First-principles data

Compound & Symmetry & System & Method & Result \\
\hline
Fe8MnNi & P3m1 & - & r2SCAN meta-GGA & near-Fermi-level density of states (DOS, window half-width ≈ 0.2 eV) 1.041 states/eV per atom; spin polarization near the Fermi level -73.82 %; largest single-site spin moment (m_max) 3.562 μ_B \\
Li-V-Pt compound LiVPt2 & No. 123 & - & DFT-LDA & near-Fermi-level density of states (DOS, window half-width ≈ 0.2 eV) 0.681 states/eV per atom; mean magnitude of the group velocity on the Fermi surface 4.648 10⁵ m/s \\
Ti3V & Cmcm & - & rev-vdW-DF2 & near-Fermi-level density of states (DOS, window half-width ≈ 0.2 eV) 1.232 states/eV per atom \\
Mg-Rh-Zn compound MgRhZn & - & slab cut parallel to the (001) plane, with a thickness of about 14 Å, orientation given in the ordered crystal's own axes & HSE06 hybrid DFT & near-Fermi-level density of states (DOS, window half-width ≈ 0.2 eV) 0.337 states/eV per atom \\